First-principles data

DFT (r2SCAN) predicts that HfSi3 in contact with a-ZrO2 (remark: a learned potential made the glass; this method failed a lab check: effective work function on HfO₂) has an effective work function of 3.92 eV.
DFT (r2SCAN) predicts that MgTa in contact with a-HfSiO4 (remark: a learned potential made the glass; this method failed a lab check: effective work function on HfO₂) has an effective work function of 3.752 eV.
DFT (r2SCAN) gives crystalline Ir3Nb in contact with a-ZrO2, with 2 O/nm² at the interface (remark: a learned potential made the glass; this method failed its lab check) an effective work function of 4.719 eV.
DFT (r2SCAN) predicts that crystalline V in contact with a-Al2O3, with 7 O/nm² at the interface (remark: a learned potential made the glass; this method failed its lab check) has an effective work function of 3.648 eV.
DFT (r2SCAN) gives MoSc in contact with a-ZrO2 (remark: a learned potential made the glass; this method failed a lab check: effective work function on HfO₂) an effective work function of 3.61 eV.
DFT (r2SCAN) gives crystalline NbRe in contact with a-HfO2, with 4.5 O/nm² at the interface (remark: a learned potential made the glass; this method failed its lab check) an effective work function of 4.199 eV.
DFT (r2SCAN) predicts that crystalline W in contact with a-ZrO2 (remark: a learned potential made the glass; this method failed its lab check) has an effective work function of 3.968 eV.
DFT (r2SCAN) gives Mg3Sr in contact with a-HfO2 (remark: a learned potential made the glass; this method failed a lab check: effective work function on HfO₂) an effective work function of 3.29 eV.
DFT (r2SCAN) predicts that largely disordered Ba3Ru on amorphous ZrO2 with 7 O/nm² between them (remark: a learned potential made the glass; this method failed its lab check) has an effective work function of 3.419 eV.
DFT (r2SCAN) predicts that Co3Ta in contact with a-ZrO2 (remark: a learned potential made the glass; this method failed a lab check: effective work function on HfO₂) has an effective work function of 4.106 eV.
DFT (r2SCAN) predicts that Ir3W in contact with a-ZrO2 (remark: a learned potential made the glass; this method failed a lab check: effective work function on HfO₂) has an effective work function of 4.617 eV.
DFT (r2SCAN) gives Ni3Co in contact with a-ZrO2 (remark: a learned potential made the glass; this method failed a lab check: effective work function on HfO₂) an effective work function of 4.380 eV.